Computed values

Task: estimate the r²SCAN+U result for normandite (NaCaMnTiSi2O8F).
Answer: modulus of rigidity 66 GPa and Young's modulus 166 GPa